Calculated properties

When the strontium magnesium germanide SrMg<sub>4</sub>Ge<sub>2</sub> (#136) is calculated with r²SCAN, harmonic, at constant volume, the harmonic heat capacity at 298 K by r2SCAN is 164.5 J/(mol K).